{"formula": "CsRbSb2S4", "sg": "C2", "xc": "PET-OMat-S+D3(BJ) (machine-learned potential)", "unit cell volume [Å³]": 539.2, "number of atoms in the cell": 16}
{"formula": "CaZnAl", "sg": "F-43m", "xc": "DFT-HSE06", "unit cell volume [Å³]": 293.0, "number of formula units Z": 4}
{"formula": "ordered Zn0.5Mg0.5GaGe", "sg": "P3m1, No. 156", "xc": "PET-OMat-S (machine-learned potential)", "unit cell volume [Å³]": 117.9, "number of atoms in the cell": 6}
{"formula": "CaV2O6", "sg": "P-31m", "xc": "DFT-PBEsol", "unit cell volume (9 atoms) [Å³]": 104.6}
{"formula": "Mo9O23F8", "sg": "P1, No. 1", "xc": "r2SCAN+U+rVV10", "unit cell volume [Å³]": 568.4, "number of atoms in the cell": 40, "volume per atom [Å³]": 14.21}
{"formula": "Y2GaSi", "sg": "Pm, No. 6", "xc": "BEEF-vdW", "unit cell volume (4 atoms) [Å³]": 91.24}
{"formula": "NaSnBi2", "sg": "P4/mmm, No. 123", "xc": "DFT-r2SCAN", "unit cell volume [Å³]": 115.5, "number of formula units Z": 1}
{"formula": "Re2OsC", "sg": "P63/mmc", "xc": "DFT-PBEsol", "unit cell volume (Z = 2) [Å³]": 96.96}
{"formula": "CaPdGa", "sg": "P2_1/c, No. 14", "xc": "DFT-PBEsol", "unit cell volume (Z = 4) [Å³]": 241.5}
{"formula": "CdGa4Bi4Te", "sg": "R3m, No. 160", "xc": "r2SCAN+D3(BJ)-ATM", "unit cell volume (hexagonal axes, Z = 3) [Å³]": 967.0}
{"formula": "PbZn2PBi", "sg": "P4mm, No. 99", "xc": "DFT-PBEsol", "unit cell volume (Z = 1) [Å³]": 124.9}
{"formula": "AgPt2Se4", "sg": "P2/m", "xc": "r2SCAN+rVV10", "unit cell volume [Å³]": 307.6, "number of formula units Z": 2}
{"formula": "HfSiO4", "sg": "I41/amd", "xc": "DFT-r2SCAN", "unit cell volume [Å³]": 258.0, "number of formula units Z": 4}
{"formula": "GaSe", "sg": "Cm, No. 8", "xc": "DFT (LDA)", "unit cell volume (Z = 4) [Å³]": 189.6}
{"formula": "Ba3Cr2TeO9", "sg": "P63mc", "xc": "PBE+U", "unit cell volume [Å³]": 420.0, "number of atoms in the cell": 30}
{"formula": "CdHg3Zn4S8", "sg": "P3m1", "xc": "DFT-PBEsol", "unit cell volume [Å³]": 353.0, "number of formula units Z": 1}